Calculated properties

With r²SCAN, we obtain for the (101) facet of PtZr4Si (No. 124) (6.2 Å thick film) a mean distance to the nearest neighbour of 2.729 Å, a distance between the film's outermost nuclei of 4.744 Å and a shortest distance between two atoms of 2.661 Å.
With r²SCAN, we obtain for the (11-20) facet of AlGa4PSb4 (No. 160) (4.2 Å thick film) a mean distance to the nearest neighbour of 2.512 Å, a distance between the film's outermost nuclei of 2.855 Å and a shortest distance between two atoms of 2.287 Å.
Calculations on the (100) surface of SrRuPF (P4/nmm) (10.0 Å film) with r²SCAN yield a mean distance to the nearest neighbour of 2.350 Å, a distance between the film's outermost nuclei of 8.213 Å and a shortest distance between two atoms of 2.254 Å.
Calculations on AuCu3-type Ga3Lu (in the unit cell of UGa3) with GGA-PBEsol yield a mean distance to the nearest neighbour of 2.969 Å and a mean distance from the Lu site to its 12 nearest neighbours of 2.969 Å.
With GGA-PBEsol, we obtain for a thin film exposing the (100) face of silver aluminate (thickness ~11 Å, Cu replacing the outermost Ag atoms) a mean distance to the nearest neighbour of 1.834 Å, a height between the outermost atoms of 8.686 Å and a distance from a replaced site to the nearest atom of the rest of the film of 1.831 Å.
Calculations on CuRuLa4 (No. 65) (in the unit cell of La4RuIr) with r²SCAN yield a mean distance to the nearest neighbour of 2.818 Å and a mean distance from the Cu site to its 6 nearest neighbours of 2.946 Å.
With r2SCAN+D3(BJ), we obtain for 1T-niobium ditelluride (+2.25% uniaxial deformation along [11-20], cell otherwise fixed) a mean distance to the nearest neighbour of 2.797 Å, a shortest distance from Nb to its first shell of neighbours of 2.797 Å and a longest distance from Nb to its first shell of neighbours of 2.809 Å.
With GGA-PBEsol, we obtain for Mo3Si2 (No. 127) (in the unit cell of Nb3Si2) a mean distance to the nearest neighbour of 2.588 Å and a mean distance from the Mo site to its first shell of neighbours of 2.623 Å.
With r2SCAN+D3(BJ), we obtain for ZnAsS3 (No. 12) (in the unit cell of ZnPS3) a mean distance to the nearest neighbour of 2.219 Å and a mean distance from the As site to its 4 nearest neighbours of 2.206 Å.
Calculations on γ-CuTi ([001]–[100] shear strain: +0.75%) with r²SCAN yield a mean distance to the nearest neighbour of 2.573 Å, a shortest distance from Cu to its first shell of neighbours of 2.531 Å and a longest distance from Cu to its first shell of neighbours of 2.717 Å.
With r²SCAN, we obtain for ordered Ta0.5Nb0.5W (No. 12) (in the unit cell of TaW2Mo) a mean distance to the nearest neighbour of 2.753 Å and a mean distance from the Nb site to its 8 nearest neighbours of 2.764 Å.
Calculations on Hg3Ag (Pmm2) (on the lattice of Au3Ag) with r²SCAN yield a mean distance to the nearest neighbour of 2.866 Å and a mean distance from the Hg site to its 12 nearest neighbours of 2.916 Å.
With GGA-PBEsol, we obtain for a thin film exposing the (001) face of Sn4CdSe5 (parent-cubic {100} orientation, thickness of about 15 Å, with replacement of the outermost selenium by sulfur) a mean distance to the nearest neighbour of 2.784 Å, a height between the outermost atoms of 11.50 Å and a distance from a replaced site to the nearest atom of the rest of the film of 2.687 Å.
Calculations on NbVN2 (Pmm2) (+1.5% uniaxial strain along [010], other dimensions held) with r²SCAN yield a mean distance to the nearest neighbour of 2.138 Å, a shortest distance from N to its first shell of neighbours of 2.112 Å and a longest distance from N to its first shell of neighbours of 2.190 Å.
Calculations on MoCrNb4B4 (No. 83) (in the unit cell of Nb4CrFeB4) with GGA-PBEsol yield a mean distance to the nearest neighbour of 2.152 Å and a mean distance from the Mo site to its 12 nearest neighbours of 2.608 Å.
With GGA-PBEsol, we obtain for MgSr2Ba (No. 123) (in the unit cell of BaSr2Zn) a mean distance to the nearest neighbour of 3.601 Å and a mean distance from the Mg site to its 8 nearest neighbours of 3.483 Å.